Q: What does SevenNet-l3i5 (machine-learned potential) give for Ga3Ni2 (space group P-3m1)?
A: The heat of formation is -0.4 eV/atom.

Q: What does DFT (PBE) give for double perovskite Ca2AlNbO6?
A: The heat of formation is -3.0 eV/atom.

Q: What does r2SCAN meta-GGA give for Ag3HgAsO4 (space group P1, triclinic)?
A: The heat of formation is -0.7 eV/atom.

Q: What does r2SCAN meta-GGA give for Gd3CuSiS7 (space group P63, hexagonal)?
A: The heat of formation is -1.8 eV/atom.

Q: What does r²SCAN+rVV10 give for ordered Rb0.2Li0.8Br (space group P21, monoclinic)?
A: The heat of formation is -1.8 eV/atom.

Task: estimate the r2SCAN meta-GGA result for TaV2Re3 (space group P4/mmm, tetragonal) (spin polarization neglected).
Answer: heat of formation -0.4 eV/atom

Q: What does r2SCAN meta-GGA give for Np3Ga8 (space group P6/mmm, hexagonal)?
A: The heat of formation is -0.3 eV/atom.

Task: estimate the r²SCANh result for Mg3P2Te (space group P6322, hexagonal).
Answer: heat of formation -0.6 eV/atom

Task: estimate the r2SCAN meta-GGA result for LuNi4BeSb (space group F-43m, cubic).
Answer: heat of formation 0.2 eV/atom

Task: estimate the r2SCAN meta-GGA result for NaBH4S4 (space group I-4).
Answer: heat of formation -0.5 eV/atom

Q: What does r2SCAN meta-GGA give for CuNb3S6 (space group P3m1)?
A: The heat of formation is -1.1 eV/atom.

When SnBr2 (Pnma) is measured, the formation enthalpy is -62.15 kcal/mol (298 K).
Q: What does rVV10 give for SnBr2 (space group C2/m)?
A: The heat of formation is -0.8 eV/atom.

Q: What does DFT (PBEsol) give for YMgSi4N7 (space group P63, hexagonal)?
A: The heat of formation is -1.2 eV/atom.

Q: What does r²SCAN+rVV10 give for BaSbO2(OH)3 (space group C2/m, monoclinic)?
A: The heat of formation is -1.8 eV/atom.

Q: What does r²SCAN+rVV10 give for K2Na2CdP2 (space group R-3m, rhombohedral)?
A: The heat of formation is -0.4 eV/atom.

Q: What does r²SCAN+rVV10 give for ordered Rb0.25K0.75S (space group C2, monoclinic)?
A: The heat of formation is -1.1 eV/atom.

Q: What does r2SCAN meta-GGA give for MgFeB4 (space group Pbam)?
A: The heat of formation is -0.2 eV/atom.

In experiments on Na2B6O10 (phase not stated), the formation enthalpy is -1101.4 kcal/mol (298 K).
Q: What does r²SCAN+rVV10 give for sodium triborate (space group C2221, orthorhombic) (spin polarization neglected)?
A: The heat of formation is -2.6 eV/atom.

Q: What does r²SCAN+rVV10 give for NaSbS2 (space group R-3m)?
A: The heat of formation is -0.8 eV/atom.

Q: What does r2SCAN meta-GGA give for Rb2PdBrF3 (space group Amm2, orthorhombic)?
A: The heat of formation is -2.1 eV/atom.

Task: estimate the DFT (PBEsol) result for HfMoSi (space group P3m1).
Answer: heat of formation -0.1 eV/atom

Task: estimate the r2SCAN meta-GGA result for CuZn3GaS5 (space group C2221).
Answer: heat of formation -0.9 eV/atom

Q: What does r²SCAN+rVV10 give for LiBaCl3 (space group Pm-3m, cubic)?
A: The heat of formation is -2.6 eV/atom.

Q: What does DFT (PBE) give for strontium diboride (space group P6/mmm, hexagonal)?
A: The heat of formation is 0.2 eV/atom.